| crystal | space group | system | method | result |
|---|---|---|---|---|
| HfAgGa2 | P4/mmm | - | HSE06 | lowest optical phonon at the zone centre (negative if imaginary) 86.17 cm⁻¹ |
| Li3CrH6 | R-3c | - | r²SCAN shifted to the HSE06 gap | onset of direct absorption at 1 per μm 4.44 eV; calculated onset above band gap 0.48 eV; onset of direct absorption at 10 per μm 5.09 eV; direct absorption at 589 nm 0.00 per μm; efficiency of an ideal solar cell 0.5 μm thick by direct absorption 0.0 % |
| PdSe6Cl2 | P2_1/c, no. 14 | - | HSE06 | calculated least direct gap 1.94 eV; calculated band gap with spin-orbit coupling 1.90 eV |
| Ca2RuO4 | Pbca, no. 61 | neutral calcium vacancy, under calcium-rich conditions | r2SCAN | formation energy 6.1 eV |
| Ti3SbO2 | P-3m1, no. 164 | - | OFR2 | density of states within about 0.2 eV of the Fermi level 0.823 states/eV per atom |
| TiVP | Pnma, no. 62 | - | r2SCAN | interband ε2 (3 eV) 17; interband ε2 (5 eV) 8.5 |
| LaAgZn2 | Fm-3m | - | PBEsol | density of states within about 0.2 eV of the Fermi level 0.405 states/eV per atom; mean Fermi velocity 4.842 10⁵ m/s; shear modulus (Hill average) 18.23 GPa; Young's modulus (Hill average) 50.55 GPa; elastic constant C11 100.5 GPa; elastic constant C12 61.04 GPa |
| Li2SiF6 | P321, no. 150 | electrons in the conduction band | HSE06 + SOC | Seebeck coefficient at 300 K (doping 1e+18 per cm³) -439 μV/K; Seebeck coefficient at 300 K (doping 1e+19 per cm³) -246 μV/K; Seebeck coefficient at 300 K (doping 1e+20 per cm³) -87 μV/K |